[r2SCAN] Ti5C4N in R-3m: average QTAIM charge of Ti = 1.81 e, average QTAIM charge of C = -1.83 e, average QTAIM charge of N = -1.74 e
[r2SCAN] SbSe2 in R-3m: density of states within about 0.2 eV of the Fermi energy = 0.617 states/eV per atom